First-principles data

* RbSmO₂ (R-3m, #166): r2SCAN meta-GGA depth of the hole polaron level 1.33 eV, self-trapped hole (STH) binding energy 0.48 eV
* AgAlO₂ (Pna2₁, #33): r2SCAN meta-GGA depth of the hole polaron level 1.80 eV, self-trapped hole (STH) binding energy 0.63 eV